Computed values

CuAl2SbO6 (space group P-1) was studied in r²SCAN+rVV10, where its unit-cell volume (80 atoms) equals 832.0 Å³ and its volume per atom equals 10.40 Å³.
Within OFR2, Ta (space group Cccm, #66) is found to have a unit-cell volume (12 atoms) of 218.2 Å³.
Within r²SCAN, KGa$_{2}$F$_{6}$ (space group Fm$\bar{3}$m, #225) is found to have a unit-cell volume (36 atoms) of 510.1 Å³ and a volume per atom of 14.17 Å³.
Within PBEsol, Fe$_{4}$AlSi$_{3}$ (space group R3, #146) is found to have a unit-cell volume (hexagonal axes) of 262.6 Å³ and a number of formula units Z of 3.
Within r²SCAN, Ti5Ta4Co (space group P4/mmm) (remark: doubtful: it relaxed to a cell whose proportions differ from the given one's by over 8%) is found to have a unit-cell volume (10 atoms) of 167.8 Å³.
Within LDA, Cs2AgAuTe2 (space group P-6m2) is found to have a unit-cell volume (Z = 1) of 205.6 Å³.
LiScPtIn (space group F-43m) was studied in r²SCAN, where its unit-cell volume equals 277.1 Å³, its number of formula units Z equals 4 and its volume per atom equals 17.32 Å³.
Within SevenNet-l3i5+D3(BJ) (machine-learned potential), rhombohedral BiAlO3 (space group R3c) is found to have a unit-cell volume (hexagonal axes, 30 atoms) of 330.4 Å³.